CaTi(BO₃)₂ in No. 148 | r2SCAN meta-GGA | quadrupole coupling size (Ti): 4.09 MHz | highest NQR line (Ti): 0.877 MHz | field gradient Vzz (B): 2.76 ×10²¹ V/m² | field gradient's asymmetry (B): 0.00 | quadrupole coupling size (B): 2.71 MHz | highest NQR line (B): 1.35 MHz
KGaSnS4 in I-4, +1.5% biaxial strain in the (001) plane | GGA-PBEsol | lowest optical phonon at the zone centre (negative if imaginary): 68.74 cm⁻¹ | mean electronic relative permittivity: 4.894 | long-wavelength refractive index (mean over directions): 2.212 | birefringence (extraordinary less ordinary index): -0.071
PbB5O7F3 in Cmc21 | r2SCAN meta-GGA | elastic constant (C44): 9.5 GPa | elastic constant (C55): 89.7 GPa | elastic constant (C66): 8.3 GPa
Fr₂RbNbF₆ (francium rubidium niobium fluoride) in No. 225 | r2SCAN meta-GGA | volume: 21.7 Å³/atom
TaNbW2Mo4 in P2/m | HSE06 hybrid DFT | formation energy: -0.08 eV/atom
AgZnGa in P3m1, (11-20) surface, 8.8 Å film | DFT-LDA | work function: 4.56 eV
zircon-type hafnium silicate, Si(Hf)-N(O) pair | PBE0 (remark: N_O–Si_Hf(+5) may not be converged; N_O–Si_Hf(+4) may not be converged) | transition level above valence band (+5/+4): 1.08 eV
Be19SiO2N10 in P63/mmc | HSE06 hybrid DFT | calculated least direct gap: 2.94 eV
ilmenite-type CuVO₃ in No. 148, point defect Cuᵢ | r²SCAN with HSE06 band edges | zero phonon line (hole capture at charge 0): 1.05 eV | relaxation energy (hole capture at charge 0): 0.19 eV | mean phonon energy (hole capture at charge 0): 57 meV | lower bound on the Huang Rhys factor (hole capture at charge 0): 3.3 | classical barrier to nonradiative capture (hole capture at charge 0): 1.02 eV | emission peak if radiative (hole capture at charge 0): 0.87 eV
monoclinic Ni₃Sn₄ (100) contact on mullite-type Bi₂Al₄O₉ (001) | r²SCAN+rVV10 with HSE06 band edges (remark: this method failed a lab check: a barrier's change between two metals on one substrate) | electron barrier: 1.21 eV | hole barrier: 2.65 eV
Rb₃AuGe₄ (rubidium gold germanide) in No. 59 | r²SCAN shifted to the HSE06 gap | refractive index at long wavelengths: 3.00 | electronic permittivity: 9.00 | refractive index at 589 nm: 3.38 | birefringence at long wavelengths: 0.996 | birefringence at 589 nm: 0.949 | onset of direct absorption at 1 per μm: 1.52 eV
Ti2BiN in P63/mmc | r2SCAN meta-GGA | formation energy: -0.98 eV/atom